Simulation summary

- triclinic Bi₇O₃₂PbV₈ in P1: r²SCAN calculated density 6.72 g/cm³, E_compound − E_competing phases 20 meV/atom, cohesive energy 5.15 eV/atom
- orthorhombic Fe₇Pt in Pmmm: rVV10 volume per atom 13 Å³/atom
- BiTe2 in C2/m, sheet, 2 layers: r²SCAN+rVV10 energy of cleavage 0.4 J/m2
- rhombohedral CdF₆Rh in R3̄: GGA-PBEsol volume per atom 14 Å³/atom